Computed values

Crystal & Space group & Method & Remark & Result \\
\hline
ordered Zn$_{0.8}$Hg$_{0.2}$O & I4/m, no. 87 & r²SCAN & - & unit cell volume (20 atoms) 214.3 Å³; volume per atom 10.72 Å³ \\
Y2Fe2GaGe2Si & Amm2 & r²SCAN & - & cell volume V (16 atoms) 283.7 Å³ \\
Ta3MnRh4 & I4/mmm & HSE06 & - & cell volume V 244.1 Å³; number of atoms in the cell 16; volume per atom 15.26 Å³ \\
ordered In$_{0.5}$Al$_{0.5}$Ni & P4/mmm, no. 123 & LDA & - & unit cell volume 51.79 Å³; number of atoms in the cell 4 \\
TiV2W3N6 & Imm2 & r²SCAN & - & unit cell volume 229.4 Å³; number of atoms in the cell 24 \\
MgRhSb & F$\bar{4}$3m, no. 216 & r²SCAN & - & volume of the unit cell 238.4 Å³; number of atoms in the cell 12 \\
BaCu$_{3}$B$_{2}$ & P6/mmm, no. 191 & PBEsol & - & cell volume V (6 atoms) 78.24 Å³ \\
BeCdHgTe$_{3}$ & P3m1, no. 156 & LDA & - & unit-cell volume (Z = 1) 174.2 Å³ \\
YScRh$_{2}$Te$_{2}$ & P$\bar{4}$m2, no. 115 & r2SCAN+rVV10 & - & unit cell volume 129.2 Å³; number of formula units Z 1; volume per atom 21.54 Å³ \\
Ag$_{3}$Te$_{2}$ & P$\bar{3}$m1, no. 164 & PBEsol+D3(BJ) & - & cell volume (5 atoms) 111.5 Å³ \\
Li$_{2}$SiAs$_{2}$ & I$\bar{4}$2d, no. 122 & r2SCAN+rVV10 & - & cell volume 389.4 Å³; number of formula units Z 4; volume per atom 19.47 Å³ \\
Ca$_{3}$CdS$_{4}$ & Pm$\bar{3}$m, no. 221 & r2SCAN+rVV10 & - & volume of the unit cell (8 atoms) 177.2 Å³ \\
Sc$_{5}$Pb$_{3}$ & P6$_{3}$/mcm, no. 193 & MS2 & - & cell volume V 382.6 Å³; number of atoms in the cell 16 \\
BaPbTi$_{2}$O$_{6}$ & Amm2, no. 38 & SCAN & - & volume of the conventional unit cell (Z = 2) 254.5 Å³ \\
Ir$_{2}$BiO$_{6}$ & P$\bar{3}$1m, no. 162 & SevenNet-0 (machine-learned potential) & not the ground state & volume of the conventional unit cell 116.5 Å³; number of atoms in the cell 9 \\
Ba$_{3}$GeO & Pm$\bar{3}$m, no. 221 & rSCAN & - & volume of the unit cell 157.1 Å³; number of atoms in the cell 5 \\